Computed values

* LaAuSb₂ (lanthanum gold antimonide) [P4/nmm, No. 129]: MACE-MPA-0 (machine-learned potential) conventional cell volume 213.3 Å³, number of formula units Z 2
* MgC2 [C2/m]: vdW-DF3-opt1 unit cell volume (Z = 4) 142.8 Å³, volume per atom 11.90 Å³
* TiNbN2 [P321]: PBEsol cell volume V 128.9 Å³, number of atoms in the cell 12
* TaPt₂ intermetallic [Immm, No. 71]: PET-MAD-S 1.6 (machine-learned potential) unit-cell volume 94.93 Å³, number of formula units Z 2, volume per atom 15.82 Å³
* lithium orthoborate (Li₃BO₃) [P6₃/m, No. 176]: r2SCAN cell volume V (14 atoms) 118.7 Å³
* Cr₂MoO₉ (chromium molybdenum oxide) [Cmmm, No. 65]: PBEsol cell volume V (Z = 2) 318.6 Å³
* Th2Re2Si2C [C2/m]: r2SCAN unit cell volume 259.6 Å³, number of atoms in the cell 14, volume per atom 18.54 Å³
* AlPS4 [P-42c]: PBE+D3(BJ) cell volume 280.8 Å³, number of formula units Z 2, volume per atom 23.40 Å³
* Be2TeSe [P-4m2]: LDA unit-cell volume 75.50 Å³, number of atoms in the cell 4
* TiSiGe [P2/c, No. 13]: r2SCAN volume of the conventional unit cell 178.6 Å³, number of atoms in the cell 12
* Ni₄S (nickel sulfide) [P4̄2₁c, No. 114]: PBEsol volume of the unit cell 107.4 Å³, number of atoms in the cell 10
* TiOCl₃ [P2₁, No. 4]: r2SCAN+rVV10 unit cell volume 477.0 Å³, number of atoms in the cell 20, volume per atom 23.85 Å³